Calculated properties

Compound  Symmetry  System  Functional  Remark  Result
Pa2O5H2  Cmmm  -  r2SCAN shifted to the HSE06 gap  -  refractive index for 589 nm light polarised parallel to the a-axis 1.91; nb(589 nm) 2.05; nc(589 nm) 2.09
OsPdP  F-43m  on the lattice of OsPdAs  DFT-r2SCAN  -  theoretical bandgap 0.00 eV
YZnAsO  R-3m  -  DFT-r2SCAN  -  bulk modulus K 98 GPa
C16H14O2  P21  -  r2SCAN+rVV10  -  elastic stiffness constant C44 5.2 GPa; elastic stiffness constant C55 9.3 GPa; elastic stiffness constant C66 6.3 GPa; elastic stiffness constant C15 -1.7 GPa; elastic stiffness constant C25 -0.6 GPa; elastic stiffness constant C35 -6.1 GPa
TiTaMn2Ge2  P-62m  -  DFT-r2SCAN  -  magnetic moment 0.92 μ_B/atom
FrK2Ag3As2  R-3m  -  r2SCAN+rVV10  -  theoretical bandgap 1.19 eV
In2Te2Se  Cc  Co_{In}, Wyck. 4a, frac. coords. 0.05 0.26 0.51, most defect-favoring growth limit  r2SCAN+rVV10 with HSE06 band edges  -  defect formation enthalpy with the Fermi energy at midgap 0.73 eV
ScGaO3  P6_3cm  -  DFT-r2SCAN  -  electron Fröhlich parameter αe 1.53; electron polaron stabilization energy 123 meV; electron polaron mass 0.60 mₑ; Fröhlich coupling constant α for holes 4.73; E_bind of the hole polaron 404 meV; average ħω_LO 79 meV
Co2NiPd8  C2/m  -  DFT-r2SCAN  -  DOS at the Fermi level 0.69 per eV per atom
RuPd4IrSi3  Amm2  -  HISS  -  DOS near EF (about ±0.2 eV) 0.338 states/eV per atom
Rh3Ir5  Pmm2  -  DFT-r2SCAN  -  formation energy per atom -0.02 eV per atom
AlSbTe3  P21/m  -  r2SCAN+rVV10  -  exfoliation energy of the unrelaxed monolayer 20.3 meV/Å^2; repeat distance per layer in the bulk 6.58 Å; min. interlayer contact length 3.43 Å
Fr2CsAgF6  Fm-3m  -  DFT-PBEsol  -  DOS near EF (about ±0.2 eV) 0.871 states/eV per atom
Co(H2PO4)2·2H2O  P2_1/c  -  r2SCAN+U+rVV10  -  theoretical bandgap 3.97 eV
triclinic CuWO4  P-1  +2% axial strain in the [001] direction  SOGGA  -  DOS near EF (about ±0.4 eV) 0.368 states/eV per atom; strain energy per atom 0.768 meV per atom; applied uniaxial stress (σ > 0 for tension) 1.463 GPa
Fe3AuAl4  P4/mmm  -  DFT-r2SCAN  -  imaginary part of the interband dielectric function at 0.5 eV 31; imaginary part of the interband dielectric function at 0.75 eV 23; imaginary part of the interband dielectric function at 1 eV 22; imaginary part of the interband dielectric function at 1.25 eV 21; imaginary part of the interband dielectric function at 1.5 eV 23; imaginary part of the interband dielectric function at 2 eV 18
NdMn2Ge2  I4/mmm  -  DFT-r2SCAN  -  cell volume per atom 19.0 Å3/atom
Cs2Na2HgSb2  R-3m  same cell size and shape as Cs2Na2HgAs2  PET-OMat-S+D3(BJ) (machine-learned potential)  -  minimum optical phonon frequency ω_min at the Γ point (imaginary modes negative) 26.68 cm^-1
a-Sn$_{14.1}$In$_{13}$Ga$_{10}$O$_{62.8}$  -  -  r2SCAN+rVV10  a learned potential made the glass  Cahill minimum lattice thermal conductivity at 300 K 0.95 W/m·K; Cahill–Pohl κ_min in the high-temperature limit 1.1 W/m·K; compressional wave velocity 5.15 km s⁻¹; shear-wave velocity VS 2.63 km s⁻¹
Ba4RhPd  P2_1/c  -  DFT-r2SCAN  -  cell volume per atom 42.9 Å3/atom
4H-SiC  -  Cl_{C}-P_{Si}  DFT-HSE06  Cl_C–P_Si(+4) may not be converged  pairing energy (> 0 is attractive) for p-type limit, EF = Ev -2.02 eV
TiSe3  P2_1/m  -  vdW-DF3-opt2  -  magnetic moment 0.00 μ_B/atom
MoTe2  P-6m2  hole transport  HSE06 + spin-orbit coupling  -  S (900 K, doping 1e+18 cm⁻³) 602 uV/K; S (900 K, doping 1e+19 cm⁻³) 508 uV/K; S (900 K, doping 1e+20 cm⁻³) 316 uV/K; S (900 K, doping 1e+21 cm⁻³) 149 uV/K
Ca2Cu9Zn3  C222  -  DFT-r2SCAN  -  resistivity × MFP, worst axis 12.7 ×10⁻¹⁶ Ω m²